First-principles data

Fe1 H1 Mn1 O4 in Pc, #7
functional: r2SCAN+rVV10
cell volume (14 atoms): 118.9 Å³